First-principles data

Ruddlesden-Popper HfSr$_2$O$_4$ (space group I4/mmm, tetragonal), point defect V$_\text{O}$, 4e Wyckoff site, (x, y, z) = (0, 0, 0.16) by HSE06 (remark: further charges may be stable; The perfect crystal gains by a distortion that a defect or a carrier set off in another calculation, so it is probably unstable at 0 K, and these numbers are for the undistorted form) → transition level ε(+2/+1) measured from the VBM 3.32 eV, transition level ε(+2/+1) measured down from the CBM 1.94 eV, transition level ε(+1/0) measured from the VBM 4.00 eV, transition level ε(+1/0) measured down from the CBM 1.26 eV
Al$_2$Ba$_3$GeSi (space group Imm2, orthorhombic) by r2SCAN → shear modulus G 22.9 GPa, elastic modulus (E) 56.8 GPa, ν 0.24, crystal density 4.22 g/cm3, B 36.5 GPa, universal anisotropy factor A$_U$ 0.74
Mo$_5$B$_3$ (space group I4/mcm, tetragonal) by r²SCAN+DMFT at 600 K with a fixed double counting → minimum of the magnetic-ion character at the VBM and at the CBM (DMFT, 0 if gapless or if the gap is set by a wide band) 0.00 %
usovite-type Fe$_2$MnCaBa$_2$F$_{14}$ by r²SCAN+U shifted to the HSE06 gap → refractive index in the long-wavelength limit 1.58, clamped-ion dielectric permittivity ε(∞) 2.48, refractive index at 589 nm 1.61, long-wavelength Δn 0.027, birefringence Δn at 589 nm 0.057, direct absorption onset at α = 1 μm⁻¹ 2.74 eV
CuAu-type IrNb by r2SCAN → Nb 4d electron count per atom (filled states) 4.2, centre of gravity of the occupied Nb 4d states with respect to the Fermi energy -2.72 eV, Ir 5d electron count per atom (filled states) 7.9, centre of gravity of the occupied Ir 5d states with respect to the Fermi energy -3.22 eV
Zn$_2$Mg$_3$Ba (space group C2/m, monoclinic) by r2SCAN → EFG tensor eigenvalue V$_{zz}$ for Ba 4.08 ×10²¹ V/m², electric field gradient asymmetry η at the barium nucleus 0.85, Ba NQCC (absolute value) 23.3 MHz, highest Ba NQR frequency 13.0 MHz
PdLa$_3$C (space group C2/m, monoclinic) by r2SCAN → EFG tensor eigenvalue V$_{zz}$ for Pd -7.37 ×10²¹ V/m², electric field gradient asymmetry η at the palladium nucleus 0.79, Pd NQCC (absolute value) 118 MHz, highest Pd NQR frequency 32.2 MHz, EFG tensor eigenvalue V$_{zz}$ for C -0.62 ×10²¹ V/m², electric field gradient asymmetry η at the carbon nucleus 0.29
GaAu$_2$Ba (space group Pnma, orthorhombic) by r2SCAN → interband ε$_2$ at 3 eV 11, interband ε$_2$ at 5 eV 6.0
AlLaLiPN$_4$ (space group I$\bar{4}$, tetragonal) by PBEsol, at the ground state's structure → predicted Ce³⁺ 5d level position below the host CBM 0.47 eV
Al2AsSb (space group Aem2) by HSE06 → calculated min. direct gap 1.685 eV
Cu$_2$Mo$_5$ (space group C2/m, monoclinic) by PET-OMat-S (machine-learned potential) → frequency of the lowest Γ-point optical mode (negative values denote imaginary frequencies) -94.66 cm⁻¹
InNb$_3$Ta$_2$ (space group P4/mmm, tetragonal) by r2SCAN → DOS at E$_F$ with SOC 0.77 per eV per atom
Ba$_3$Sb$_2$O$_6$ (space group P$\bar{1}$, triclinic) by HSE06 → calculated min. direct gap 3.91 eV, calculated fundamental gap including spin–orbit effects 3.87 eV, crystal density 5.52 g/cm3, formation energy ΔE$_{cp}$ relative to the most competing phases -27 meV per atom
MgCu2 (space group P63/mmc), (10-10) surface, 4.3 Å film by r²SCAN+D3(BJ)-ATM (remark: doubtful) → D(E) averaged from about 0.2 eV below to about 0.2 eV above E$_F$ 0.375 states/eV per atom
PtSr$_6$Ba$_2$ (space group Fm$\bar{3}$m, cubic) by r2SCAN → elastic constant C$_{11}$ 16.8 GPa, elastic constant C$_{12}$ 9.7 GPa, elastic constant C$_{44}$ 10.0 GPa
Co$_3$Fe$_5$ (space group Imm2, orthorhombic) by r²SCAN with spin–orbit coupling → anisotropy constant K 0.088 MJ/m³, MCA energy 0.0063 meV per magnetic atom, anisotropy field 0.090 T, dimensionless magnetic hardness (κ) 0.14, theoretical (BH)_max 170 kJ/m³, net spin magnetization 2.45 T
Cr$_5$CsS$_8$ (space group C2/m, monoclinic), T/K = 300 by r2SCAN → wavenumber below which modes carry 50% of the heat in a polycrystal with 100 nm grains 109 cm⁻¹, wavenumber below which modes carry 90% of the heat in a polycrystal with 100 nm grains 202 cm⁻¹
AgGdOTe (space group P4/nmm, tetragonal) by PBEsol+U+SOC → effective mass of electrons 0.18 m_e
YIn5AlN7 (space group R3m), +2% biaxial strain in the (0001) plane, other dimensions held by PBEsol → calculated min. direct gap 0.535 eV
GaCu$_2$LaSr$_2$O$_7$(611) (space group Ima2, orthorhombic), top layer O, then 2 O and O and, on the other side, top layer 2 O, then 3 O by r2SCAN → mean surface energy γ 1.05 J/m2, half the trace of the mean surface stress tensor (tensile positive) 0.8 N/m
Au$_3$AgMg$_4$Sr$_2$ (space group P$\bar{4}$m2, tetragonal) by r2SCAN → interband ε$_2$ at 3 eV 2.6, interband ε$_2$ at 5 eV 4.0
K2BaSnI6 (space group R3) by MACE-MPA-0 (machine-learned potential) → frequency of the lowest Γ-point optical mode (negative values denote imaginary frequencies) 28.84 cm⁻¹
K3Ce3PuO8 (space group R-3m) by r²SCAN+U → net magnetization 0.00 Bohr magnetons per atom
LaPO$_4$(10$\bar{1}$0) (space group P6$_2$22, hexagonal), top layer 2 O, then 2 O and La$_2$P$_2$, from the bulk band edges by HSE06 → surface electron affinity χ 1.37 eV